| compound | symmetry | case | theory | result | measured |
|---|---|---|---|---|---|
| Pt4NiPd3Si4 | I-42m | - | HSE12 | average DOS within approximately ±0.4 eV of the Fermi level 0.083 states/eV per atom | - |
| niobium(IV) bromide | C2/m | - | TASK | theoretical smallest vertical gap minus fundamental gap at the TASK level 0.02 eV | - |
| K2CdTe2O6 | R-3m | - | r2SCAN | Vzz at the K nucleus -1.16 ×10²¹ V/m²; quadrupole asymmetry parameter for potassium 0.00; absolute value of eQV_zz/h at the potassium nucleus 1.69 MHz; highest-frequency K NQR line 0.843 MHz; Vzz at the Cd nucleus -3.23 ×10²¹ V/m²; quadrupole asymmetry parameter for cadmium 0.00 | - |
| Ba2NdNbO6 | Fm-3m | holes | HSE06 | Seebeck coefficient at 900 K and a carrier concentration of 1e+18 cm⁻³ 881 uV/K; Seebeck coefficient at 900 K and a carrier concentration of 1e+19 cm⁻³ 682 uV/K; Seebeck coefficient at 900 K and a carrier concentration of 1e+20 cm⁻³ 484 uV/K; Seebeck coefficient at 900 K and a carrier concentration of 1e+21 cm⁻³ 288 uV/K | - |
| LiBe2GaS4 | I-4 | - | HSE06 | theoretical E_gap 4.09 eV | - |
| δ-Al3Pd2 | P-3m1 | - | r2SCAN | a-axis length 4.211 Å; lattice parameter c 5.175 Å | a = 4.216, c = 5.166 Å (hexagonal, X-ray diffraction) |
| Hf2Se3Te | Pm | neutral Se-on-Te antisite, 24-atom cell | HISS+SOC | theoretical largest Eg near the Fermi energy 0.812 eV; theoretical occupied-unoccupied gap 0.812 eV | - |
| CuNiHf4As2 | Pm | - | r2SCAN | Vzz at the Ni nucleus -4.41 ×10²¹ V/m²; quadrupole asymmetry parameter for nickel 0.47; absolute value of eQV_zz/h at the nickel nucleus 17.3 MHz; highest-frequency Ni NQR line 8.95 MHz; Vzz at the Cu nucleus -3.63 ×10²¹ V/m²; quadrupole asymmetry parameter for copper 0.81 | - |
| (0001)-oriented ordered GaTe0.25Se0.75 surface | P6_3mc | - | r2SCAN+rVV10 | surface energy per unit area 0.13 J/m^2 | - |
| GaCa2N | Cmcm | - | r2SCAN | real part of the dielectric function at 633 nm 5.6; ε″(633 nm) 13 | - |
| Mn3In2Cl8 | C2/m | - | r2SCAN+U+rVV10 | gravimetric heat capacity at constant volume (298 K) 0.457 J g⁻¹ K⁻¹ | - |
| Nb2ZnSr6O12 | C2/m | - | r2SCAN | energy above hull (E_hull) 0.0 meV atom⁻¹; crystal binding energy relative to isolated atoms 5.82 eV per atom; mass density 5.32 g/cc | - |